First-principles data

## hexagonal YAuGe (P6$_{3}$mc, hexagonal)
r²SCAN results
formation energy from the elements: -0.92 eV per atom

## triclinic CsWOF$_{5}$ (P1, triclinic)
HSE06+D3 results
formation energy from the elements: -2.79 eV per atom

## Ga2AsI (Cm), sheet, 1 layer
r²SCAN results
remark: doubtful: it includes the strain energy of another functional's geometry
formation energy from the elements: -0.23 eV per atom

## NbCo2Ga (P4/mmm)
GGA-PBEsol results
formation energy from the elements: -0.26 eV per atom

## orthorhombic CoGeO$_{4}$ (Cmmm, orthorhombic)
r²SCAN results
formation energy from the elements: -1.41 eV per atom

## cubic CsYF$_{3}$ (Pm-3m, cubic), no spin
r²SCAN results
formation energy from the elements: -3.24 eV per atom

## monoclinic CsSnBSe$_{3}$ (Pm, monoclinic)
r²SCAN+rVV10 results
formation energy from the elements: -0.62 eV per atom

## orthorhombic KCuHfS$_{3}$ (Cmcm, orthorhombic)
r²SCAN+rVV10 results
formation energy from the elements: -1.49 eV per atom

## monoclinic YB$_{3}$O$_{6}$ (C2, monoclinic)
r²SCAN results
formation energy from the elements: -2.93 eV per atom

## orthorhombic ZrRh (Pnma, orthorhombic)
r²SCAN results
formation energy from the elements: -0.87 eV per atom

## monoclinic Hg$_{9}$Te (P2$_{1}$, monoclinic)
r²SCAN results
formation energy from the elements: -0.01 eV per atom

## CsNaCrF6 (F-43m)
r²SCAN+U results
formation energy from the elements: -2.90 eV per atom

## orthorhombic NaCuCO$_{3}$ (Ibca, orthorhombic)
r²SCAN+rVV10 results
formation energy from the elements: -1.45 eV per atom

## orthorhombic ordered Cs$_{0.5}$Rb$_{0.5}$C (Pnma, orthorhombic)
r²SCAN results
formation energy from the elements: 0.17 eV per atom

## FeO2 (P-31m)
r²SCAN+U results
formation energy from the elements: -1.10 eV per atom

## monoclinic Se$_{2}$Br$_{2}$ (P2$_{1}$/c, monoclinic)
r²SCAN+D4 results
formation energy from the elements: -0.09 eV per atom

## tetragonal Cu$_{2}$GaBSe$_{4}$ (I-4, tetragonal)
r²SCAN results
formation energy from the elements: -0.37 eV per atom

## Pb2FeVO6 (Pm)
r²SCAN+U results
formation energy from the elements: -1.81 eV per atom

## Sr3Zn2In4P6 (R-3m)
r²SCAN results
formation energy from the elements: -0.80 eV per atom

## Na4H(OH)3 (P1)
r²SCAN+rVV10 results
formation energy from the elements: -1.25 eV per atom

## monoclinic Li$_{6}$NiCo$_{2}$O$_{6}$F$_{3}$ (C2/m, monoclinic)
r²SCAN+U results
formation energy from the elements: -2.14 eV per atom

## tetragonal KMg$_{4}$As$_{3}$ (P4/mmm, tetragonal)
r²SCAN results
formation energy from the elements: -0.79 eV per atom

## orthorhombic UO$_{2}$Cl (Cmmm, orthorhombic)
r²SCAN+rVV10 results
formation energy from the elements: -3.02 eV per atom
experiment: UO2Cl (phase not stated): formation enthalpy -1171.1 kJ/mol, or -3.0344 eV/atom (298.15 K)

## hexagonal Li$_{3}$BiHS$_{4}$ (P-6m2, hexagonal)
r²SCAN+rVV10 results
formation energy from the elements: -0.88 eV per atom